Simulation summary

Tl$_5$LaSe$_4$ (C2/m); r2SCAN+rVV10; La-site V$_{zz}$ 2.70 ×10²¹ V/m²; η$_Q$(La) 0.72; size of the La NMR quadrupolar coupling C$_Q$ 13.5 MHz; La NQR frequency ν$_{NQR}$ (highest line) 2.72 MHz
Cu$_2$PdTe$_4$ (Imma); DFT-r2SCAN; Pd-site V$_{zz}$ -2.62 ×10²¹ V/m²; η$_Q$(Pd) 0.30; size of the Pd NMR quadrupolar coupling C$_Q$ 41.7 MHz; Pd NQR frequency ν$_{NQR}$ (highest line) 12.3 MHz
La$_4$P$_2$Cl$_3$ (P$\bar{3}$m1); r2SCAN+rVV10; P-site V$_{zz}$ 0.70 ×10²¹ V/m²; η$_Q$(P) 0.00
Sc$_3$RuIn$_3$Sn$_2$ (P$\bar{6}$2m); DFT-r2SCAN; Sn-site V$_{zz}$ -8.98 ×10²¹ V/m²; η$_Q$(Sn) 0.00
HfZrSi (P$\bar{6}$2m); DFT-r2SCAN; Hf-site V$_{zz}$ -7.57 ×10²¹ V/m²; η$_Q$(Hf) 0.79; size of the Hf NMR quadrupolar coupling C$_Q$ 616 MHz; Hf NQR frequency ν$_{NQR}$ (highest line) 123 MHz; Zr-site V$_{zz}$ 2.58 ×10²¹ V/m²; η$_Q$(Zr) 0.84
Ba$_2$Pd$_6$PtGe (C2/m); DFT-r2SCAN; Ba-site V$_{zz}$ 2.15 ×10²¹ V/m²; size of the Ba NMR quadrupolar coupling C$_Q$ 12.3 MHz; Ba NQR frequency ν$_{NQR}$ (highest line) 6.20 MHz; Ge-site V$_{zz}$ -13.7 ×10²¹ V/m²; η$_Q$(Ge) 0.08
Cs$_2$CaMgP$_2$ (P$\bar{4}$m2); r2SCAN+rVV10; Cs-site V$_{zz}$ 1.57 ×10²¹ V/m²; η$_Q$(Cs) 0.66; size of the Cs NMR quadrupolar coupling C$_Q$ 0.130 MHz; Cs NQR frequency ν$_{NQR}$ (highest line) 0.027 MHz; Ca-site V$_{zz}$ 1.96 ×10²¹ V/m²; η$_Q$(Ca) 0.00
LaCuGa2Al (I-4m2); DFT-r2SCAN; La-site V$_{zz}$ 4.75 ×10²¹ V/m²; η$_Q$(La) 0.00; size of the La NMR quadrupolar coupling C$_Q$ 23.7 MHz; La NQR frequency ν$_{NQR}$ (highest line) 5.07 MHz; Cu-site V$_{zz}$ -2.26 ×10²¹ V/m²; η$_Q$(Cu) 0.00
TaAgAu4 (P4/mmm); DFT-r2SCAN; Ta-site V$_{zz}$ 12.0 ×10²¹ V/m²; η$_Q$(Ta) 0.00; size of the Ta NMR quadrupolar coupling C$_Q$ 923 MHz; Ta NQR frequency ν$_{NQR}$ (highest line) 198 MHz; Ag-site V$_{zz}$ -1.93 ×10²¹ V/m²; η$_Q$(Ag) 0.00
HfZrNi2Cu2Al2 (P-4m2); DFT-r2SCAN; Hf-site V$_{zz}$ 1.28 ×10²¹ V/m²; η$_Q$(Hf) 0.00; size of the Hf NMR quadrupolar coupling C$_Q$ 104 MHz; Hf NQR frequency ν$_{NQR}$ (highest line) 22.4 MHz; Zr-site V$_{zz}$ -0.39 ×10²¹ V/m²; η$_Q$(Zr) 0.00
Ca5MgCu2 (Immm); DFT-r2SCAN; Mg-site V$_{zz}$ -0.26 ×10²¹ V/m²; η$_Q$(Mg) 0.76; size of the Mg NMR quadrupolar coupling C$_Q$ 1.26 MHz; Mg NQR frequency ν$_{NQR}$ (highest line) 0.348 MHz; Cu-site V$_{zz}$ -1.06 ×10²¹ V/m²; η$_Q$(Cu) 0.52
CPONCl2 (P21/c); r2SCAN+rVV10; C-site V$_{zz}$ -3.50 ×10²¹ V/m²; η$_Q$(C) 0.12; P-site V$_{zz}$ -11.8 ×10²¹ V/m²; η$_Q$(P) 0.14; O-site V$_{zz}$ 6.61 ×10²¹ V/m²; η$_Q$(O) 0.25
RbBe2P3O10 (C2/c); DFT-r2SCAN; Rb-site V$_{zz}$ 2.71 ×10²¹ V/m²; η$_Q$(Rb) 0.67; size of the Rb NMR quadrupolar coupling C$_Q$ 8.75 MHz; Rb NQR frequency ν$_{NQR}$ (highest line) 4.70 MHz; Be-site V$_{zz}$ 0.164 ×10²¹ V/m²; η$_Q$(Be) 0.59
CoNiGe (Pnma); DFT-r2SCAN; Co-site V$_{zz}$ 2.83 ×10²¹ V/m²; η$_Q$(Co) 0.86; size of the Co NMR quadrupolar coupling C$_Q$ 28.8 MHz; Co NQR frequency ν$_{NQR}$ (highest line) 5.68 MHz; Ni-site V$_{zz}$ -1.96 ×10²¹ V/m²; η$_Q$(Ni) 0.85
ScRhIn (P$\bar{6}$2m); DFT-r2SCAN; Sc-site V$_{zz}$ -1.69 ×10²¹ V/m²; η$_Q$(Sc) 0.65; size of the Sc NMR quadrupolar coupling C$_Q$ 8.97 MHz; Sc NQR frequency ν$_{NQR}$ (highest line) 1.84 MHz; In-site V$_{zz}$ 10.1 ×10²¹ V/m²; η$_Q$(In) 0.37
Ti$_3$V$_3$Pd$_2$ (R32); DFT-r2SCAN; Ti-site V$_{zz}$ 3.74 ×10²¹ V/m²; η$_Q$(Ti) 0.16; size of the Ti NMR quadrupolar coupling C$_Q$ 22.4 MHz; Ti NQR frequency ν$_{NQR}$ (highest line) 4.78 MHz; V-site V$_{zz}$ 4.36 ×10²¹ V/m²; η$_Q$(V) 0.10
KCeF$_5$ (Immm); DFT-r2SCAN; K-site V$_{zz}$ 2.56 ×10²¹ V/m²; η$_Q$(K) 0.35; size of the K NMR quadrupolar coupling C$_Q$ 3.74 MHz; K NQR frequency ν$_{NQR}$ (highest line) 1.91 MHz; Ce-site V$_{zz}$ 14.7 ×10²¹ V/m²; η$_Q$(Ce) 0.26
Bi$_4$Mg(P$_2$O$_7$)$_4$ (P1); DFT-r2SCAN; Mg-site V$_{zz}$ 0.58 ×10²¹ V/m²; η$_Q$(Mg) 0.62; size of the Mg NMR quadrupolar coupling C$_Q$ 2.81 MHz; Mg NQR frequency ν$_{NQR}$ (highest line) 0.791 MHz
Y$_4$Rh$_7$Bi$_6$ (Im$\bar{3}$m); DFT-r2SCAN; Y-site V$_{zz}$ 11.8 ×10²¹ V/m²; η$_Q$(Y) 0.00; Bi-site V$_{zz}$ 20.2 ×10²¹ V/m²; η$_Q$(Bi) 0.00; size of the Bi NMR quadrupolar coupling C$_Q$ 206 MHz; Bi NQR frequency ν$_{NQR}$ (highest line) 34.4 MHz
OsNF$_3$ (Cmcm); r2SCAN+rVV10; N-site V$_{zz}$ -3.00 ×10²¹ V/m²; η$_Q$(N) 0.86; size of the N NMR quadrupolar coupling C$_Q$ 1.48 MHz; N NQR frequency ν$_{NQR}$ (highest line) 1.43 MHz
HfZrNiCu (Amm2); DFT-r2SCAN; Hf-site V$_{zz}$ 1.95 ×10²¹ V/m²; η$_Q$(Hf) 0.37; size of the Hf NMR quadrupolar coupling C$_Q$ 159 MHz; Hf NQR frequency ν$_{NQR}$ (highest line) 33.6 MHz; Zr-site V$_{zz}$ -2.72 ×10²¹ V/m²; η$_Q$(Zr) 0.38
Mg2HfPd9 (P4/mmm); DFT-r2SCAN; Mg-site V$_{zz}$ 0.12 ×10²¹ V/m²; η$_Q$(Mg) 0.00; size of the Mg NMR quadrupolar coupling C$_Q$ 0.584 MHz; Mg NQR frequency ν$_{NQR}$ (highest line) 0.175 MHz; Hf-site V$_{zz}$ -1.63 ×10²¹ V/m²; η$_Q$(Hf) 0.00
Fr$_2$AgScF$_6$ (Fm$\bar{3}$m); DFT-r2SCAN; Fr-site V$_{zz}$ 0.00 ×10²¹ V/m²; Ag-site V$_{zz}$ 0.00 ×10²¹ V/m²; Sc-site V$_{zz}$ 0.00 ×10²¹ V/m²; F-site V$_{zz}$ 4.53 ×10²¹ V/m²; η$_Q$(F) 0.00
HfTa6Sn6 (P6/mmm); DFT-r2SCAN; Hf-site V$_{zz}$ -9.46 ×10²¹ V/m²; η$_Q$(Hf) 0.00; size of the Hf NMR quadrupolar coupling C$_Q$ 771 MHz; Hf NQR frequency ν$_{NQR}$ (highest line) 165 MHz; Ta-site V$_{zz}$ -35.6 ×10²¹ V/m²; η$_Q$(Ta) 0.79
SrLaAsO (Pmc2$_1$); r2SCAN+rVV10; O-site V$_{zz}$ -0.99 ×10²¹ V/m²; η$_Q$(O) 0.45; size of the O NMR quadrupolar coupling C$_Q$ 0.614 MHz; O NQR frequency ν$_{NQR}$ (highest line) 0.178 MHz
Hf6Zn6O (Fd-3m); DFT-r2SCAN; Hf-site V$_{zz}$ -14.3 ×10²¹ V/m²; η$_Q$(Hf) 0.27; size of the Hf NMR quadrupolar coupling C$_Q$ 1166 MHz; Hf NQR frequency ν$_{NQR}$ (highest line) 248 MHz; O-site V$_{zz}$ 0.00 ×10²¹ V/m²
Ba$_2$MnSi$_2$O$_7$ (C2/c); r2SCAN+U; Ba-site V$_{zz}$ -7.20 ×10²¹ V/m²; η$_Q$(Ba) 0.60; size of the Ba NMR quadrupolar coupling C$_Q$ 41.1 MHz; Ba NQR frequency ν$_{NQR}$ (highest line) 21.7 MHz; Mn-site V$_{zz}$ -4.41 ×10²¹ V/m²; η$_Q$(Mn) 0.37
CsAgSnCl6 (P312); r2SCAN+rVV10; Cs-site V$_{zz}$ -6.07 ×10²¹ V/m²; η$_Q$(Cs) 0.00; size of the Cs NMR quadrupolar coupling C$_Q$ 0.503 MHz; Cs NQR frequency ν$_{NQR}$ (highest line) 0.108 MHz; Ag-site V$_{zz}$ 2.29 ×10²¹ V/m²; η$_Q$(Ag) 0.00
AgZrSi$_2$O$_7$ (C2); DFT-r2SCAN; Si-site V$_{zz}$ 1.21 ×10²¹ V/m²; η$_Q$(Si) 0.73
Mg$_3$CuSi$_2$ (Pnma); DFT-r2SCAN; Cu-site V$_{zz}$ 5.20 ×10²¹ V/m²; η$_Q$(Cu) 0.06; size of the Cu NMR quadrupolar coupling C$_Q$ 27.7 MHz; Cu NQR frequency ν$_{NQR}$ (highest line) 13.9 MHz
C6H20Cl2N4O4S (C2/c); r2SCAN+rVV10; S-site V$_{zz}$ -1.07 ×10²¹ V/m²; η$_Q$(S) 0.73; size of the S NMR quadrupolar coupling C$_Q$ 1.80 MHz; S NQR frequency ν$_{NQR}$ (highest line) 0.977 MHz; Cl-site V$_{zz}$ 35.6 ×10²¹ V/m²; η$_Q$(Cl) 0.09
LaMnIrGe$_2$ (I$\bar{4}$m2); DFT-r2SCAN; La-site V$_{zz}$ -4.13 ×10²¹ V/m²; η$_Q$(La) 0.40; size of the La NMR quadrupolar coupling C$_Q$ 20.6 MHz; La NQR frequency ν$_{NQR}$ (highest line) 4.34 MHz; Mn-site V$_{zz}$ 0.62 ×10²¹ V/m²